formula; symmetry; method; E_form [eV per atom]
CsZrO(BO3); P-62m, hexagonal; DFT (r2SCAN); -2.95
RaBe2S3; Cmcm, orthorhombic; DFT (r2SCAN); -1.59